DFT results

rhombohedral Y3Ni7Pd2 in R-3m
functional: r2SCAN
energy above the hull (EAH): 57 meV/atom
atomization energy per atom: 4.86 eV per atom
electronic DOS g(EF): 0.83 per eV per atom
unrenormalized Sommerfeld coefficient γ0: 23.4 mJ/(mol K²)
mass density: 8.23 g/cc